Simulation summary

compound & space group & case & theory & remark & result \\
\hline
TiNi$_{14}$Sb & P4/mmm & - & r2SCAN & - & density of states at the Fermi level with spin-orbit coupling 1.13 per eV per atom \\
AcVO4 & I41/amd & - & r²SCAN + SOC & - & magnitude of the valence-band spin splitting 0.00 meV; k-linear spin-splitting coefficient of the valence band 0.00 eV Å; spin splitting of the conduction band 0.00 meV; spin-splitting coefficient α$_{CB}$ 0.00 eV Å \\
B4 ZnO & - & aluminum-hydrogen pair ($\mathrm{Al_{Zn}}$–$\mathrm{H_{i}}$) & HSE06 & at or just beyond a band edge in HSE06 & ε(+2/0) − E$_v$ 2.70 eV; E$_c$ − ε(+2/0) -0.17 eV \\
AgAsO$_3$ & C2/m & - & HSE06 & - & calculated band-gap energy 2.0 eV \\
Cs$_2$AgBiBr$_6$ double perovskite & - & - & r²SCAN+D3 & - & volume per atom 36 Å³ per atom \\
C$_{16}$H$_{12}$K$_2$O$_6$ & P2$_1$/c & hydrogen-site vacancy, Wyckoff position 4e at (0.19, 0.71, 0.24), chemical potentials fixed by the host's decomposition products & r²SCAN+rVV10 with HSE06 band edges & - & formation energy at the VBM for charge state +1 0.20 eV; formation energy at the VBM for charge state 0 2.27 eV; formation energy at the VBM for charge state -1 5.60 eV \\
RhBiP & P21/c & - & r2SCAN & - & imaginary part of the dielectric constant due to interband transitions at 3 eV 26; imaginary part of the dielectric constant due to interband transitions at 5 eV 10 \\
PdCu$_6$Ge & P$\bar{6}$m2 & - & SevenNet-l3i5 (machine-learned potential) & - & lowest ω$_{opt}$(Γ) (< 0 if imaginary) 80.74 cm⁻¹ \\
PrPt4B & P6/mmm & - & r2SCAN & metallic, and in good metals electrons carry most of the heat & bulk modulus divided by modulus of rigidity 2.76; longitudinal sound velocity 4.32 km/s; transverse wave speed c$_T$ 2.13 km/s; mean sound velocity v$_m$ 2.40 km/s; Debye temperature 280 K; theoretical minimum κ$_L$ 0.73 W/m-K \\
Pd$_3$Au$_4$Bi & I4/mmm & - & r2SCAN & - & lightness (L*) 83; a* 0.00; CIE 1976 b* coordinate 5; chroma in the CIE L*a*b* colour space 5 \\
BaCuScSe$_3$ & Cmcm & - & HSE06 & - & volume per atom 24 Å³ per atom \\
Li$_2$Ni$_6$RhH$_9$ & P$\bar{3}$m1 & - & r2SCAN & - & volumetric mass density 6.55 g/cm^3; ΔE vs. competing phases 100 meV/atom; cohesive energy per atom 3.29 eV atom⁻¹; N(E$_F$) 0.36 per eV per atom \\